Simulation summary

- Sn$_{2}$V(0001) surface (#180), film 9.7 angstroms in thickness: r2SCAN meta-GGA density of states within about 0.2 eV of the Fermi level 0.484 states/eV per atom, spin polarisation near the Fermi level -46.59 %, largest spin moment on one atom 2.707 μB
- RhVSb (#216): MACE-MPA-0 (machine-learned potential) lowest optical phonon at the zone centre (negative if imaginary) 144.9 cm⁻¹